VW2GeSi5 (space group Fmm2)
functional: MACE-MPA-0 (machine-learned potential)
unit cell volume: 488.0 Å³
number of atoms in the cell: 36
volume per atom: 13.55 Å³

indium gallium aluminum antimonide InGaAl₂Sb₄ (space group Cm)
functional: SCAN
unit cell volume (16 atoms): 482.2 Å³

Ag3 Br2 Cl6 Mo1 (space group C2/m)
functional: r2SCAN+U+rVV10
unit cell volume: 578.6 Å³
number of formula units Z: 2

Zr4TiNb3Ge4 (space group I-42m)
functional: MS-B86bl
unit cell volume: 442.7 Å³
number of formula units Z: 2
volume per atom: 18.44 Å³

cubic RbPbI3 (space group Pm-3m)
functional: PBE+D3
unit cell volume: 249.8 Å³
number of atoms in the cell: 5
volume per atom: 49.96 Å³

Mg2SiO4 (space group Fd-3m)
functional: r2SCAN+D3(BJ)
unit cell volume (Z = 8): 518.3 Å³

cesium lithium bromide CsLi₃Br₄ (space group Pm3̄m)
functional: DFT-PBEsol
unit cell volume: 248.5 Å³
number of formula units Z: 1

Sc-Co-In compound Sc₃CoIn (space group P6₃/mmc)
functional: DFT-PBEsol
unit cell volume: 203.2 Å³
number of formula units Z: 2
volume per atom: 20.32 Å³

Be3 Cd1 Se3 Te1 (space group R3m)
functional: SevenNet-l3i5 (machine-learned potential)
unit cell volume (hexagonal axes): 527.1 Å³
number of atoms in the cell: 24

calcium bismuth oxide CaBi₂O₄ (space group C2/m)
functional: DFT-HSE06
unit cell volume: 517.2 Å³
number of atoms in the cell: 28
volume per atom: 18.47 Å³

Ni-Au-Zn compound NiAu₂Zn₃ (space group P4/mmm)
functional: HISS
unit cell volume: 86.42 Å³
number of formula units Z: 1

In (space group I4₁/amd)
functional: DFT-PBE
remark: doubtful
unit cell volume (4 atoms): 112.9 Å³
volume per atom: 28.21 Å³

hafnium zirconium nickel boride HfZrNi₆B (space group P4mm)
functional: SevenNet-0 (machine-learned potential)
unit cell volume: 112.2 Å³
number of formula units Z: 1

neodymium platinum antimonide NdPtSb (space group P6₃mc)
functional: DFT-PBEsol
unit cell volume (6 atoms): 140.2 Å³

Sc-Ag compound ScAg₂ (space group I4/mmm)
functional: BLYP
unit cell volume: 120.3 Å³
number of atoms in the cell: 6
volume per atom: 20.05 Å³

chromium germanide Cr₇Ge (space group P2₁/m)
functional: DFT-r2SCAN
unit cell volume (Z = 2): 215.2 Å³

As1 Nb1 P1 (space group C2/m)
functional: DFT-r2SCAN
unit cell volume (Z = 4): 206.6 Å³

barium silver germanide BaAgGe₃ (space group I4mm)
functional: DFT-r2SCAN
unit cell volume (10 atoms): 230.7 Å³

gallium aluminum antimonide Ga₅AlSb₆ (space group P3m1)
functional: PET-OMAD-S+D3(BJ) (machine-learned potential)
unit cell volume: 331.4 Å³
number of atoms in the cell: 12

Hf1 S3 Se1 V1 (space group P3m1)
functional: DFT (LDA)
unit cell volume (Z = 1): 112.7 Å³

nickel zinc telluride NiZnTe₂ (space group R3m)
functional: DFT (LDA)
unit cell volume (hexagonal axes, 12 atoms): 285.5 Å³

manganese tin selenide MnSnSe₃ (space group R3)
functional: DFT-PBE
unit cell volume (hexagonal axes, Z = 6): 743.9 Å³

LiSrSb (space group P-6m2)
functional: SevenNet-l3i5 (machine-learned potential)
unit cell volume: 87.89 Å³
number of formula units Z: 1

barium rhodium antimonide BaRh₃Sb₂ (space group C2/m)
functional: DFT-r2SCAN
unit cell volume (36 atoms): 763.9 Å³

Ba1 Se3 Si1 (space group Cmc2₁)
functional: r2SCAN+rVV10
unit cell volume: 562.2 Å³
number of atoms in the cell: 20
volume per atom: 28.11 Å³

Y-Mg-Pd-In compound YMgPd₂In₄ (space group Amm2)
functional: DFT-r2SCAN
unit cell volume (16 atoms): 343.2 Å³

α-Cs₂CdI₄ (space group P2₁/m)
functional: r2SCAN+rVV10
unit cell volume (Z = 2): 663.5 Å³
volume per atom: 47.39 Å³

Ge1 Sn1 Te4 (space group P4̄2c)
functional: DFT (LDA)
unit cell volume: 390.6 Å³
number of formula units Z: 2

lithium copper antimonide LiCuSb (space group F4̄3m)
functional: DFT-r2SCAN
unit cell volume (12 atoms): 217.2 Å³

Ta-Nb-Co-Mo compound TaNb₂Co₂Mo (space group Cmmm)
functional: DFT-PBEsol
unit cell volume: 175.1 Å³
number of atoms in the cell: 12

indium bismuth oxide InBiO₂ (space group C2/c)
functional: DFT-PBEsol
unit cell volume: 264.7 Å³
number of formula units Z: 4
volume per atom: 16.54 Å³

B6 N5 P1 (space group P6̄2m)
functional: rev-vdW-DF2
unit cell volume (12 atoms): 120.1 Å³